Computed values

1. PbHf<sub>2</sub>GeTe<sub>2</sub> in P6<sub>3</sub>/mmc: r²SCAN+rVV10 unit cell volume (Z = 2) 313.7 Å³
2. TaAu<sub>6</sub>Al in P4/mmm: TM unit cell volume 136.3 Å³, number of formula units Z 1, volume per atom 17.04 Å³
3. Mg<sub>5</sub>Y in P4/mmm: r²SCAN+D3(BJ) unit cell volume 141.3 Å³, number of formula units Z 1, volume per atom 23.54 Å³
4. La<sub>2</sub>AgNiSb<sub>2</sub> in P-6m2: r2SCAN meta-GGA unit cell volume 153.8 Å³, number of formula units Z 1
5. ReB<sub>6</sub>O<sub>12</sub> in P-1: r2SCAN meta-GGA unit cell volume (Z = 1) 198.7 Å³
6. BaBi<sub>2</sub>B<sub>2</sub>O<sub>7</sub> in R32: r2SCAN meta-GGA unit cell volume (hexagonal axes, Z = 3) 522.1 Å³
7. ordered Sn<sub>0.5</sub>Ge<sub>0.5</sub>O<sub>2</sub> in P-42<sub>1</sub>m: rigid-ion Morse (force field) unit cell volume (12 atoms) 127.5 Å³
8. SbF<sub>3</sub> in Fm-3m: SevenNet-l3i5 (machine-learned potential) unit cell volume 184.4 Å³, number of formula units Z 4, volume per atom 11.52 Å³
9. LiAl<sub>7</sub>As<sub>6</sub>S<sub>2</sub> in Pbam: r²SCAN+rVV10 unit cell volume (Z = 4) 1414 Å³
10. SrScPd2Al in I-4m2: r2SCAN meta-GGA unit cell volume (10 atoms) 217.6 Å³
11. Ca<sub>2</sub>C<sub>3</sub> in Pnnm: r2SCAN meta-GGA unit cell volume 170.3 Å³, number of atoms in the cell 10
12. RbBaMnS<sub>4</sub> in P2<sub>1</sub>/m: r²SCAN+rVV10 unit cell volume 384.9 Å³, number of formula units Z 2
13. Ta2NbHg in P4/nmm: r2SCAN meta-GGA unit cell volume (8 atoms) 150.6 Å³
14. RaAg<sub>2</sub>SnS<sub>4</sub> in I222: HSE06 hybrid DFT unit cell volume 426.3 Å³, number of atoms in the cell 16
15. Al<sub>4</sub>P<sub>3</sub>Sb in Amm2: r2SCAN meta-GGA unit cell volume 360.6 Å³, number of formula units Z 2
16. CsNaMgO<sub>2</sub> in C2/c: r2SCAN meta-GGA unit cell volume (20 atoms) 334.6 Å³
17. BaPbGeO4 in P212121: HSE06 hybrid DFT unit cell volume 494.2 Å³, number of formula units Z 4
18. KFeHf<sub>2</sub>O<sub>6</sub> in Pmmm: DFT (PBEsol) unit cell volume (10 atoms) 139.7 Å³
19. Al<sub>2</sub>Se<sub>3</sub> in Imm2: DFT (PBEsol) unit cell volume (10 atoms) 245.5 Å³
20. FeNiSi4 in R-3m: MACE-MPA-0 (machine-learned potential) unit cell volume (hexagonal axes) 239.8 Å³, number of atoms in the cell 18
21. CaMgMnN2 in P-3m1: HSE06 hybrid DFT unit cell volume 130.3 Å³, number of formula units Z 2
22. VSn<sub>2</sub>O<sub>6</sub> in C2/m: GAM unit cell volume (18 atoms) 223.6 Å³
23. TiMoN in I-4m2: MACE-MPA-0 (machine-learned potential) unit cell volume (12 atoms) 146.4 Å³
24. oxyvanite (V<sub>3</sub>O<sub>5</sub>): r²SCAN+U unit cell volume (Z = 4) 328.0 Å³
25. Zn16AsO15 in Cm: B3LYP unit cell volume (Z = 2) 819.8 Å³
26. PbFeO(BO<sub>3</sub>) in Pnma: r2SCAN meta-GGA unit cell volume (Z = 4) 353.6 Å³
27. Ca4SnP in P4/mmm: HSE06 hybrid DFT unit cell volume 186.7 Å³, number of formula units Z 1, volume per atom 31.11 Å³
28. GeW<sub>2</sub>O<sub>7</sub> in P2<sub>1</sub>/c: r²SCAN+U+rVV10 unit cell volume (40 atoms) 430.4 Å³
29. Li<sub>2</sub>BrCl in P4/mmm: DFT (PBEsol) unit cell volume 72.32 Å³, number of formula units Z 1
30. LaYO<sub>3</sub> in P2<sub>1</sub>/m: PET-MAD-S 1.6 (machine-learned potential) unit cell volume (Z = 2) 186.5 Å³
31. Ta<sub>3</sub>CoGe<sub>2</sub>C in Fd-3m: r2SCAN meta-GGA unit cell volume (112 atoms) 1529 Å³, volume per atom 13.65 Å³
32. Sr<sub>4</sub>AuSb<sub>2</sub> in R-3m: r²SCAN+rVV10 unit cell volume (hexagonal axes) 717.4 Å³, number of atoms in the cell 21